Calculated properties

At the r2SCAN level, a cobalt diphosphide(001) slab in No. 14 (top layer P, then P and Co) shows an outer atoms move out from slab middle (P) of -0.33 Å.
According to r2SCAN, a chalcopyrite zinc silicon arsenide(110) slab (top layer ZnSiAs2, then ZnSiAs2) has an outer atoms move out from slab middle (Si) of -0.47 Å and an outer atoms move out from slab middle (Zn) of -0.42 Å.
According to r2SCAN, a Sr3Ta2O8(11-1) slab in No. 15 (top layer Sr (out of SrO), then O (out of SrO) and O) has an outer atoms move out from slab middle (Sr) of -0.20 Å.
According to r2SCAN, the (210) surface of Nb2Si in Pnma (ending in Si over Nb) has an outer atoms move out from slab middle (Si) of 0.03 Å.
According to r2SCAN, an IrIn3(010) slab in No. 62 (top layer In, then IrIn) has an outer atoms move out from slab middle (In) of -0.12 Å.
According to r2SCAN, a Mg2NbRh3(10-10) slab in No. 164 (top layer MgRh, then NbRh) has an outer atoms move out from slab middle (Mg) of 0.09 Å and an outer atoms move out from slab middle (Rh) of -0.22 Å.
At the r2SCAN+rVV10 level, a TlGaI4(001) slab in No. 14 (top layer I, then I) shows an outer atoms move out from slab middle (I) of -0.04 Å.
At the r2SCAN level, a Ga4NbO8(010) slab in No. 12 (top layer Ga4NbO8, then Ga4NbO8) shows an outer atoms move out from slab middle (Nb) of -0.43 Å.
According to r2SCAN, a Cu2CdSiSe2S2(100) slab in No. 5 (top layer a half layer of Cu, then SeS) has an outer atoms move out from slab middle (Cu) of -1.10 Å.
According to r2SCAN, a Ba8NiPdAu2(010) slab in No. 10 (top layer a half layer of Ba2Pd, then Ba2Au) has an outer atoms move out from slab middle (Ba) of -0.13 Å and an outer atoms move out from slab middle (Pd) of -0.42 Å.
According to r2SCAN, an Y4C5(110) slab in No. 55 (top layer C, then C and Y) has an outer atoms move out from slab middle (C) of -0.34 Å.
At the r2SCAN level, the (0001) surface of Zr5Sn3S in P63/mcm (ending in half a plane of Zr2S over Zr3Sn3) shows an outer atoms move out from slab middle (Zr) of -0.24 Å and an outer atoms move out from slab middle (S) of 0.03 Å.
According to r2SCAN, the (102) surface of LaZnPO in P4/nmm (ending in ZnO over P) has an outer atoms move out from slab middle (Zn) of -0.31 Å and an outer atoms move out from slab middle (O) of -0.02 Å.
According to r2SCAN, a CaNiSiN(100) slab in No. 129 (top layer CaNiSiN, then CaNiSiN) has an outer atoms move out from slab middle (Ca) of -0.16 Å, an outer atoms move out from slab middle (Ni) of -0.19 Å, an outer atoms move out from slab middle (Si) of 0.15 Å and an outer atoms move out from slab middle (N) of -0.18 Å.
According to r2SCAN, a CaCu2O4(010) slab in No. 53 (top layer a half layer of O, then Cu) has an outer atoms move out from slab middle (O) of -0.44 Å.
According to r2SCAN, the (131) surface of Sc6Sb5Se in C2/m (ending in Sc6Sb5Se over Sc6Sb5Se) has an outer atoms move out from slab middle (Sc) of -0.18 Å, an outer atoms move out from slab middle (Sb) of 0.18 Å and an outer atoms move out from slab middle (Se) of -0.05 Å.
At the r2SCAN level, a HfTi3N(010) slab in No. 31 (top layer Hf, then Ti) shows an outer atoms move out from slab middle (Hf) of -0.04 Å.
At the r2SCAN+rVV10 level, a PbSn3Te4(110) slab in No. 65 (top layer a half layer of PbSn, then 2 Te) shows an outer atoms move out from slab middle (Sn) of -0.41 Å and an outer atoms move out from slab middle (Pb) of -0.32 Å.
According to r2SCAN, a Co2FeAl(110) slab in No. 123 (top layer Co2FeAl, then Co2FeAl) has an outer atoms move out from slab middle (Co) of -0.03 Å, an outer atoms move out from slab middle (Fe) of -0.05 Å and an outer atoms move out from slab middle (Al) of 0.06 Å.
At the r2SCAN level, a V6O11(001) slab in No. 2 (top layer O, then O and 2 V) shows an outer atoms move out from slab middle (O) of 0.14 Å.
At the r2SCAN+rVV10 level, a Ba4CaS5(10-17) slab in No. 166 (top layer a half layer of Ca, then S) shows an outer atoms move out from slab middle (Ca) of -0.56 Å.
According to r2SCAN, a BaNb2O3(PO4)2(10-14) slab in No. 167 (top layer O, then O, O and Nb) has an outer atoms move out from slab middle (O) of -0.01 Å.
According to r2SCAN, a LaCu2Ge2(103) slab in No. 139 (top layer Cu, then Ge) has an outer atoms move out from slab middle (Cu) of -0.42 Å.
At the r2SCAN level, an YCuIn(10-10) slab in No. 189 (top layer a half layer of YCuIn, then In) shows an outer atoms move out from slab middle (In) of 0.09 Å, an outer atoms move out from slab middle (Cu) of -0.24 Å and an outer atoms move out from slab middle (Y) of -0.24 Å.